HSE06 + spin-orbit coupling run on Sr2Zr7O16 (R-3), p-type transport finished: thermoelectric power at 900 K and a carrier density of 1e+18 cm⁻³ = 764 μV/K, thermoelectric power at 900 K and a carrier density of 1e+19 cm⁻³ = 566 μV/K, thermoelectric power at 900 K and a carrier density of 1e+20 cm⁻³ = 368 μV/K, thermoelectric power at 900 K and a carrier density of 1e+21 cm⁻³ = 176 μV/K
HSE06 + spin-orbit coupling run on BiInTe (Pnma), electrons finished: thermoelectric power at 900 K and a carrier density of 1e+18 cm⁻³ = -148 μV/K, thermoelectric power at 900 K and a carrier density of 1e+19 cm⁻³ = -255 μV/K, thermoelectric power at 900 K and a carrier density of 1e+20 cm⁻³ = -200 μV/K, thermoelectric power at 900 K and a carrier density of 1e+21 cm⁻³ = -76 μV/K